DFT results

With r2SCAN+rVV10, we obtain for monoclinic C$_{14}$H$_{17}$BrN$_{2}$ [P2$_{1}$] an energy above the hull (EAH) of 138 meV per atom, a cohesive energy per atom of 4.77 eV per atom and a volumetric mass density of 1.49 g/cm^3.
Calculations on monoclinic C$_{10}$H$_{6}$N$_{2}$O$_{4}$Se$_{2}$ [P2$_{1}$/c] with r2SCAN+rVV10 yield an energy above the hull (EAH) of 301 meV per atom, a cohesive energy per atom of 5.12 eV per atom and a volumetric mass density of 2.25 g/cm^3.
With r2SCAN+rVV10, we obtain for monoclinic indium(III) chloride (InCl$_{3}$) [C2/m] an energy above the hull (EAH) of 0.0 meV per atom, a cohesive energy per atom of 3.11 eV per atom and a volumetric mass density of 3.49 g/cm^3. Measurements on it find a cohesive energy of 2.92 eV per atom (heats of formation) and a density of 3.46 g/cm³ (298 K).
Calculations on tetragonal Re$_{4}$Ge$_{7}$ [P$\bar{4}$c2] with DFT (r2SCAN) yield an energy above the hull (EAH) of 70 meV per atom, a cohesive energy per atom of 5.14 eV per atom, a volumetric mass density of 12.42 g/cm^3 and a formation energy with SOC of 0.109 eV per atom.